With DFT (r2SCAN), we obtain for Cu [Fm-3m] a conventional cell volume (4 atoms) of 45.71 Å³.